DFT results

Crystal  Symmetry  Theory  Remark  Net magnetic moment [μB per formula unit]
CoCu2  #63  DFT (r2SCAN)  -  0.00
CeIrPt4Si  #123  DFT (r2SCAN)  -  0.00
barium yttrium oxide (BaY2O4)  #62  r2SCAN+rVV10  -  0.00
TaTiMn4  #216  mBEEF  doubtful; other calculations of this phase find no net moment  5.3
BeGa2O4  #62  HSEsol  -  0.00
RuCoNiAl  #216  DFT (r2SCAN)  another spin order may be lower  2.82
Fe4Pd4Co5  #87  DFT (r2SCAN)  another spin order may be lower  22.05
Y3CoAg2  #123  AM05  another spin order may be lower  0.59
Ag8In3O6  P-3  DFT (r2SCAN)  -  0.00
CdMnSe2  P3m1  DFT (r2SCAN)  not the ground state  5.0
titanium(IV) oxyhydroxide (TiO(OH)2)  #14  DFT (r2SCAN)  -  0.00
Ti2Fe3Ga  #194  DFT (PBEsol)  doubtful  3.32